Calculated properties

[r²SCAN] Ca2IrAu in P4/mmm: total magnetic moment per atom = 0.0 μB per atom
[r2SCAN+rVV10] KInO in R3m, #160: total magnetic moment per atom = 0.0 μB per atom
[r²SCAN] Rh2BeAl in P4/mmm, #123: total magnetic moment per atom = 0.0 μB per atom
[HSE] Cu2Hg2AsI3 in P-4m2, #115: total magnetic moment per atom = 0.0 μB per atom
[r²SCAN] Ba2Hg in I4/mmm, #139: total magnetic moment per atom = 0.0 μB per atom
[r²SCAN] YIrC in P213, #198: total magnetic moment per atom = 0.0 μB per atom
[r2SCAN+rVV10] Sr4N2HCl in R-3m, #166: total magnetic moment per atom = 0.0 μB per atom
[r²SCAN] NaAgF4 in I4/mcm, #140: total magnetic moment per atom = 0.0 μB per atom
[r²SCAN] lanthanum vanadate in P6222, #180: total magnetic moment per atom = 0.0 μB per atom
[r²SCAN] RbIr4Si3 in P4/mmm, #123: total magnetic moment per atom = 0.0 μB per atom
[r²SCAN] LuCo5Pd4 in I4/mmm, #139 (remark: the magnetic order is undecided): total magnetic moment per atom = 1.0 μB per atom
[r²SCAN] alumina in Cmc21, #36: total magnetic moment per atom = 0.0 μB per atom